Calculated properties

formula, space group, system, functional, remark, result
CoCuO2 delafossite, -, absolute temperature 600 K, r2SCAN+U, -, κph 48 W/m-K; κL (isotopically pure) 49 W/m-K; κL at 100 nm grain size 27 W/m-K; thermal diffusivity α (lattice only) 13 mm²/s; ρc_v 3.82 MJ/(m³ K); heat-capacity-weighted phonon–phonon linewidth in per cent of frequency 4.0
intermetallic Yb2Pd6In13, C2/m, -, DFT-r2SCAN, -, interband contribution to ε2 at 0.5 eV 101; interband contribution to ε2 at 0.75 eV 61; interband contribution to ε2 at 1 eV 50; interband contribution to ε2 at 1.25 eV 40; interband contribution to ε2 at 1.5 eV 33; interband contribution to ε2 at 2 eV 23
cadmium tin sulfide Cd2SnS3, Immm, at the lattice parameters of Pb2SnS3, DFT-r2SCAN, -, mean NN distance 2.864 Å; mean bond length between the Cd site and its 6 nearest neighbours 2.927 Å
intermetallic NbW2Co4, I4mm, at the lattice parameters of NbW2Mo4, DFT-r2SCAN, -, D(E) averaged from about 0.2 eV below to about 0.2 eV above EF 0.758 states/eV per atom; DOS spin polarization near EF -7.19 %; largest single-site spin moment (m_max) 2.130 μ_B
orthorhombic InAgS2, -, absolute temperature 300 K, DFT-r2SCAN, -, frequency ω at which the normalized cumulative κL of 100 nm grains reaches 50% 28 cm-1; frequency ω at which the normalized cumulative κL of 100 nm grains reaches 90% 95 cm-1
barium strontium copper oxide Ba3SrCu4O8, Cm, -, PBEsol+D3(BJ), doubtful: it includes the strain energy of another functional's geometry, formation energy from the elements -1.8 eV per atom
TiCu2Pt2, I4/mmm, -, rev-vdW-DF2, -, formation energy from the elements -0.3 eV per atom
intermetallic YSc5Al6, Immm, -, DFT-r2SCAN, -, volume-normalized absorption cross section of a small nanosphere in water (400–700 nm) 14 μm²/μm³; volume-normalized absorption cross section of a small nanosphere in water (700–1350 nm) 3.0 μm²/μm³
LiCrVP2O8F2, P1, -, r2SCAN+U, -, O 2p orbital occupancy per atom 5.0; centroid of the occupied O 2p PDOS (E_VBM = 0) -3.74 eV; F 2p orbital occupancy per atom 5.6; centroid of the occupied F 2p PDOS (E_VBM = 0) -5.13 eV
CsTi3Bi5, P6/mmm, -, r2SCAN+rVV10, -, mean atoms-in-molecules (AIM) charge on Cs 0.74 e; mean atoms-in-molecules (AIM) charge on Ti 0.93 e; mean atoms-in-molecules (AIM) charge on Bi -0.70 e
sodium protactinium sulfide Na5PaS5, C2/m, -, r2SCAN shifted to the HSE06 gap, -, "RI at 589 nm (vibration direction 9° from a) 2.16; refractive index (589 nm, nearly ⊥ ab plane) 2.18; index of refraction along b at a wavelength of 589 nm 2.20"
intermetallic Y2Au3Al, Fmmm, -, DFT-r2SCAN, -, L* (CIELAB colour) 79; a* value -2; CIELAB b* 16; CIELAB chroma C* 16